Calculated properties

formula; space group; method; plasma frequency [eV]; rms Fermi velocity [×10⁵ m/s]; resistivity times mean free path [×10⁻¹⁶ Ω m²]; lowest plasma frequency [eV]; highest plasma frequency [eV]; resistivity times mean free path along best axis [×10⁻¹⁶ Ω m²]
Sr₂Cu₄BiSb₃; P4̄m2, tetragonal; r2SCAN; 4.62; 8.04; 20.0; 2.29; 5.42; 15.2
BaMgPd₂; Pmmn, orthorhombic; r2SCAN; 3.68; 5.98; 23.1; 2.12; 4.53; 16.6